SCAN gives Ga$_{3}$Cd$_{3}$Sb$_{3}$Se$_{2}$S [Cm] (remark: doubtful: it includes the strain energy of another functional's geometry) a ΔE$_{mix}$ vs. R3m CdGaSbSe and R3m CdGaSbS of 0.149 meV per atom.